{"compound": "Ca2Ge7O16", "space_group": "P-4b2", "method": "HSE06", "volume of the unit cell [Å³]": 603.0, "number of formula units Z": 2}